Computed values

Within r2SCAN + SOC, hole transport in Sr3CaSe4 in P4/mmm, #123 is found to have a highest power factor normalised by the relaxation time at 300 K of 6.1 ×10¹⁰ W/(m K² s), a highest power factor normalised by the relaxation time at 600 K of 15 ×10¹⁰ W/(m K² s) and a highest power factor normalised by the relaxation time at 900 K of 28 ×10¹⁰ W/(m K² s).
Free carriers (electrons) in LiBaP in P6_3/mmc, #194 was studied in r2SCAN + SOC, where its highest power factor normalised by the relaxation time at 300 K equals 15 ×10¹⁰ W/(m K² s), its highest power factor normalised by the relaxation time at 600 K equals 43 ×10¹⁰ W/(m K² s) and its highest power factor normalised by the relaxation time at 900 K equals 76 ×10¹⁰ W/(m K² s).
Electrons in ZnBe2Se3 in Cc was studied in r2SCAN + SOC, where its (PF/τ)_max (300 K, abs(S) ≥ 100 μV/K) equals 7.8 ×10¹⁰ W/(m K² s).
Within r2SCAN + SOC, free carriers (electrons) in chalcopyrite-ordered Ga2SbAs (remark: The undoped crystal's own electrons and holes change the coefficient by 10 μV/K or more up to 10¹⁸ per cm³ at 900 K, and the second set's often at heavier doping and lower temperature too. Those values hang on the gap, and on giving electrons and holes the same relaxation time. r2SCAN usually makes a gap too narrow. HSE06 gives these bands a gap of 0.97 eV) is found to have a highest power factor normalised by the relaxation time at 300 K of 12 ×10¹⁰ W/(m K² s), a highest power factor normalised by the relaxation time at 600 K of 39 ×10¹⁰ W/(m K² s) and a highest power factor normalised by the relaxation time at 900 K of 77 ×10¹⁰ W/(m K² s).
Within HSE06 + SOC, free carriers (electrons) in pyrochlore lanthanum dititanate is found to have a highest power factor normalised by the relaxation time at 300 K of 10 ×10¹⁰ W/(m K² s), a highest power factor normalised by the relaxation time at 600 K of 29 ×10¹⁰ W/(m K² s) and a highest power factor normalised by the relaxation time at 900 K of 39 ×10¹⁰ W/(m K² s).
Within HSE06 + SOC, free carriers (electrons) in SrMg2Ga2N4 in Cm, #8 is found to have a highest power factor normalised by the relaxation time at 300 K of 1.9 ×10¹⁰ W/(m K² s), a highest power factor normalised by the relaxation time at 600 K of 5.3 ×10¹⁰ W/(m K² s) and a highest power factor normalised by the relaxation time at 900 K of 9.5 ×10¹⁰ W/(m K² s).
Within r2SCAN + SOC, hole transport in CsAl(NH2)4 in P4/n, #85 (remark: The holes are so heavy that they may hop rather than move in bands, which the calculation assumes) is found to have a highest power factor normalised by the relaxation time at 300 K of 13 ×10¹⁰ W/(m K² s), a highest power factor normalised by the relaxation time at 600 K of 15 ×10¹⁰ W/(m K² s) and a highest power factor normalised by the relaxation time at 900 K of 13 ×10¹⁰ W/(m K² s).
Within r2SCAN + SOC, free carriers (electrons) in MgB12C2 in Imma, #74 is found to have a highest power factor normalised by the relaxation time at 300 K of 16 ×10¹⁰ W/(m K² s), a highest power factor normalised by the relaxation time at 600 K of 36 ×10¹⁰ W/(m K² s) and a highest power factor normalised by the relaxation time at 900 K of 53 ×10¹⁰ W/(m K² s).
Free carriers (electrons) in Sr2Bi2O2Te3 in C2/m, #12 was studied in r2SCAN + SOC (remark: The undoped crystal's own electrons and holes change the coefficient by 10 μV/K or more up to 10¹⁸ per cm³ at 600 K and up to 10¹⁹ at 900 K, and the second set's often at heavier doping and lower temperature too. Those values, of which some even have their sign reversed, hang on the gap, and on giving electrons and holes the same relaxation time. r2SCAN usually makes a gap too narrow. HSE06 gives these bands a gap of 0.84 eV), where its highest power factor normalised by the relaxation time at 300 K equals 27 ×10¹⁰ W/(m K² s), its highest power factor normalised by the relaxation time at 600 K equals 54 ×10¹⁰ W/(m K² s) and its highest power factor normalised by the relaxation time at 900 K equals 66 ×10¹⁰ W/(m K² s).
Within r2SCAN + SOC, free carriers (electrons) in K3(SeO4)F in I4/mcm, #140 is found to have a highest power factor normalised by the relaxation time at 300 K of 3.3 ×10¹⁰ W/(m K² s), a highest power factor normalised by the relaxation time at 600 K of 8.8 ×10¹⁰ W/(m K² s) and a highest power factor normalised by the relaxation time at 900 K of 15 ×10¹⁰ W/(m K² s).
Hole transport in TeOF2 in P2_1, #4 was studied in r2SCAN + SOC, where its highest power factor normalised by the relaxation time at 300 K equals 7.8 ×10¹⁰ W/(m K² s), its highest power factor normalised by the relaxation time at 600 K equals 15 ×10¹⁰ W/(m K² s) and its highest power factor normalised by the relaxation time at 900 K equals 17 ×10¹⁰ W/(m K² s).
Free carriers (electrons) in CuScSb2S5 in Cmc2_1, #36 was studied in HSE06 + SOC, where its highest power factor normalised by the relaxation time at 300 K equals 5.0 ×10¹⁰ W/(m K² s), its highest power factor normalised by the relaxation time at 600 K equals 16 ×10¹⁰ W/(m K² s) and its highest power factor normalised by the relaxation time at 900 K equals 27 ×10¹⁰ W/(m K² s).
Within HSE06 + SOC, hole transport in Ag2Ga2GeO6 in C2/m, #12 is found to have a highest power factor normalised by the relaxation time at 300 K of 11 ×10¹⁰ W/(m K² s), a highest power factor normalised by the relaxation time at 600 K of 23 ×10¹⁰ W/(m K² s) and a highest power factor normalised by the relaxation time at 900 K of 33 ×10¹⁰ W/(m K² s).
Holes in Sr4RhTaO8 in Cmmm was studied in HSE06 + SOC, where its highest power factor normalised by the relaxation time at 300 K equals 13 ×10¹⁰ W/(m K² s), its highest power factor normalised by the relaxation time at 600 K equals 17 ×10¹⁰ W/(m K² s) and its highest power factor normalised by the relaxation time at 900 K equals 18 ×10¹⁰ W/(m K² s).
Free carriers (electrons) in InS (indium monosulfide) in R-3m, #166 was studied in r2SCAN + SOC, where its highest power factor normalised by the relaxation time at 300 K equals 1.7 ×10¹⁰ W/(m K² s), its highest power factor normalised by the relaxation time at 600 K equals 5.2 ×10¹⁰ W/(m K² s) and its highest power factor normalised by the relaxation time at 900 K equals 16 ×10¹⁰ W/(m K² s).
Holes in MnAlSi in I4mm was studied in HSE06 + SOC, where its highest power factor normalised by the relaxation time at 300 K equals 18 ×10¹⁰ W/(m K² s), its highest power factor normalised by the relaxation time at 600 K equals 45 ×10¹⁰ W/(m K² s) and its highest power factor normalised by the relaxation time at 900 K equals 63 ×10¹⁰ W/(m K² s).
Free carriers (electrons) in Bi4Te5Se in C2/m, #12 was studied in HSE06 + SOC, where its highest power factor normalised by the relaxation time at 300 K equals 4.1 ×10¹⁰ W/(m K² s), its highest power factor normalised by the relaxation time at 600 K equals 15 ×10¹⁰ W/(m K² s) and its highest power factor normalised by the relaxation time at 900 K equals 29 ×10¹⁰ W/(m K² s).
Within r2SCAN + SOC, hole transport in scheelite strontium tungstate is found to have a highest power factor normalised by the relaxation time at 300 K of 14 ×10¹⁰ W/(m K² s), a highest power factor normalised by the relaxation time at 600 K of 22 ×10¹⁰ W/(m K² s) and a highest power factor normalised by the relaxation time at 900 K of 24 ×10¹⁰ W/(m K² s).
Within r2SCAN + SOC, hole transport in Na4TiO4 (sodium orthotitanate) in P-1, #2 (remark: The holes are so heavy that they may hop rather than move in bands, which the calculation assumes) is found to have a highest power factor normalised by the relaxation time at 300 K of 5.3 ×10¹⁰ W/(m K² s) and a highest power factor normalised by the relaxation time at 600 K of 6.7 ×10¹⁰ W/(m K² s).
Within HSE06 + SOC, free carriers (electrons) in Ag2HgSiTeSe3 in Cm, #8 is found to have a (PF/τ)_max (300 K, abs(S) ≥ 100 μV/K) of 1.4 ×10¹⁰ W/(m K² s), a (PF/τ)_max (600 K, abs(S) ≥ 100 μV/K) of 4.0 ×10¹⁰ W/(m K² s) and a (PF/τ)_max (900 K, abs(S) ≥ 100 μV/K) of 22 ×10¹⁰ W/(m K² s).
Within r2SCAN + SOC, hole transport in SrTi(AsO4)2 in C2/m, #12 is found to have a highest power factor normalised by the relaxation time at 300 K of 14 ×10¹⁰ W/(m K² s), a highest power factor normalised by the relaxation time at 600 K of 24 ×10¹⁰ W/(m K² s) and a highest power factor normalised by the relaxation time at 900 K of 32 ×10¹⁰ W/(m K² s).
Within r2SCAN + SOC, hole transport in NH4BePO4 (ammonium beryllium phosphate) in Pna2_1, #33 is found to have a highest power factor normalised by the relaxation time at 300 K of 9.5 ×10¹⁰ W/(m K² s), a highest power factor normalised by the relaxation time at 600 K of 14 ×10¹⁰ W/(m K² s) and a highest power factor normalised by the relaxation time at 900 K of 15 ×10¹⁰ W/(m K² s).
Within r2SCAN + SOC, electrons in PbBi4Te7 in P-3m1 (remark: The undoped crystal's own electrons and holes change the coefficient by 10 μV/K or more up to 10¹⁹ per cm³ at 300 K, up to 10¹⁹ at 600 K and up to 10²⁰ at 900 K, and the second set's often at heavier doping and lower temperature too. Those values, of which some even have their sign reversed, hang on the gap, and on giving electrons and holes the same relaxation time. r2SCAN usually makes a gap too narrow. HSE06 gives these bands a gap of 0.07 eV) is found to have a (PF/τ)_max (300 K, abs(S) ≥ 100 μV/K) of 3.7 ×10¹⁰ W/(m K² s) and a (PF/τ)_max (600 K, abs(S) ≥ 100 μV/K) of 6.6 ×10¹⁰ W/(m K² s).
Within r2SCAN + SOC, electrons in HfSnSi2O7 in C2 is found to have a highest power factor normalised by the relaxation time at 300 K of 5.9 ×10¹⁰ W/(m K² s), a highest power factor normalised by the relaxation time at 600 K of 16 ×10¹⁰ W/(m K² s) and a highest power factor normalised by the relaxation time at 900 K of 25 ×10¹⁰ W/(m K² s).
Free carriers (electrons) in LiNbF6 (lithium hexafluoroniobate) in R-3, #148 was studied in HSE06 + SOC (remark: The electrons are so heavy that they may hop rather than move in bands, which the calculation assumes), where its highest power factor normalised by the relaxation time at 300 K equals 4.9 ×10¹⁰ W/(m K² s), its highest power factor normalised by the relaxation time at 600 K equals 3.3 ×10¹⁰ W/(m K² s) and its highest power factor normalised by the relaxation time at 900 K equals 2.4 ×10¹⁰ W/(m K² s).
Within r2SCAN + SOC, electrons in LaPdAs in P63/mmc (remark: The undoped crystal's own electrons and holes change the coefficient by 10 μV/K or more up to 10²¹ per cm³ at 300 K, up to 10²¹ at 600 K and up to 10²¹ at 900 K, and the second set's often at heavier doping and lower temperature too. Those values, of which some even have their sign reversed, hang on the overlap, and on giving electrons and holes the same relaxation time. r2SCAN can close a real gap. HSE06 gives these bands no gap) is found to have a highest power factor normalised by the relaxation time at 300 K of 6.7 ×10¹⁰ W/(m K² s), a highest power factor normalised by the relaxation time at 600 K of 21 ×10¹⁰ W/(m K² s) and a highest power factor normalised by the relaxation time at 900 K of 21 ×10¹⁰ W/(m K² s).
Electrons in BiInS3 in Pnma was studied in HSE06 + SOC, where its highest power factor normalised by the relaxation time at 300 K equals 3.5 ×10¹⁰ W/(m K² s), its highest power factor normalised by the relaxation time at 600 K equals 8.6 ×10¹⁰ W/(m K² s) and its highest power factor normalised by the relaxation time at 900 K equals 13 ×10¹⁰ W/(m K² s).
Free carriers (electrons) in Ag2HgSnTe2S2 in C2, #5 was studied in HSE06 + SOC, where its (PF/τ)_max (300 K, abs(S) ≥ 100 μV/K) equals 1.2 ×10¹⁰ W/(m K² s), its (PF/τ)_max (600 K, abs(S) ≥ 100 μV/K) equals 3.3 ×10¹⁰ W/(m K² s) and its (PF/τ)_max (900 K, abs(S) ≥ 100 μV/K) equals 15 ×10¹⁰ W/(m K² s).
Within r2SCAN + SOC, free carriers (electrons) in KCaBe2(BO3)2F in P-31c, #163 is found to have a highest power factor normalised by the relaxation time at 300 K of 3.2 ×10¹⁰ W/(m K² s).
Hole transport in Dy2O2(SO4) (dysprosium oxysulfate) in C2/c, #15 was studied in HSE06 hybrid DFT, where its highest power factor normalised by the relaxation time at 300 K equals 41 ×10¹⁰ W/(m K² s), its highest power factor normalised by the relaxation time at 600 K equals 56 ×10¹⁰ W/(m K² s) and its highest power factor normalised by the relaxation time at 900 K equals 55 ×10¹⁰ W/(m K² s).
Within HSE06 + SOC, free carriers (electrons) in MgZrPt2Sb2 in I-42d, #122 is found to have a highest power factor normalised by the relaxation time at 300 K of 9.6 ×10¹⁰ W/(m K² s), a highest power factor normalised by the relaxation time at 600 K of 29 ×10¹⁰ W/(m K² s) and a highest power factor normalised by the relaxation time at 900 K of 46 ×10¹⁰ W/(m K² s).
Within r2SCAN + SOC, holes in (UO2)2(C2O4)(OH)2·2H2O in P-1 is found to have a highest power factor normalised by the relaxation time at 300 K of 9.6 ×10¹⁰ W/(m K² s), a highest power factor normalised by the relaxation time at 600 K of 9.6 ×10¹⁰ W/(m K² s) and a highest power factor normalised by the relaxation time at 900 K of 8.1 ×10¹⁰ W/(m K² s).